- Al1 C2 P1 Ta4 (P6̄m2): r²SCAN conventional cell volume 111.5 Å³, number of atoms in the cell 8
- Cd1 Sb2 Zr1 (P3m1): MACE-MPA-0 (machine-learned potential) volume of the unit cell (4 atoms) 123.1 Å³
- F7 Tl2 V1 Zn1 (Ima2): PBE+U unit cell volume (Z = 4) 723.8 Å³
- Mn4 Na3 O8 (C2/m): GGA-PBE volume of the conventional unit cell 328.5 Å³, number of formula units Z 2
- NaTaO3 (R3c): SCAN unit-cell volume (hexagonal axes) 352.8 Å³, number of formula units Z 6
- Br3 K7 Mn2 O6 (Cm): r²SCAN volume of the conventional unit cell 989.6 Å³, number of atoms in the cell 36
- Fe2 Mn1 Nb3 (P4/mmm): r²SCAN cell volume V 86.53 Å³, number of atoms in the cell 6
- CrB-type niobium monoboride: r²SCAN+D3(BJ) conventional cell volume (Z = 4) 90.17 Å³, volume per atom 11.27 Å³
- Cr5 Ge1 In3 (P3̄c1): GGA-PBE volume of the conventional unit cell (Z = 2) 310.1 Å³
- Cd1 S1 Se3 Te2 Zn5 (Cm): rev-vdW-DF2 volume of the unit cell 618.3 Å³, number of atoms in the cell 24
- Se5 W1 Zr1 (I4mm): GGA-PBEsol volume of the unit cell (14 atoms) 567.1 Å³
- Ga1 Mo6 Pt1 (Pm3̄): HSE conventional cell volume (8 atoms) 120.6 Å³